Computed values

formula  space group  functional  result
Ca2CoPt3Ge4  No. 115  DFT-r2SCAN  energy above the ground-state hull 13 meV atom⁻¹; cohesive energy per atom 4.87 eV per atom; N(E_F) 0.41 per eV per atom; bare Sommerfeld coefficient 9.6 mJ/(mol K²); theoretical density 9.24 g/cm³; formation enthalpy with spin-orbit coupling -0.714 eV per atom
AgHg2BS4  No. 31  DFT-r2SCAN  50 K vibrational entropy 67.2 J/(mol K); 100 K vibrational entropy 128.0 J/(mol K); 200 K vibrational entropy 219.2 J/(mol K); 298 K vibrational entropy 284.8 J/(mol K); 600 K vibrational entropy 414.4 J/(mol K); 1000 K vibrational entropy 513.6 J/(mol K)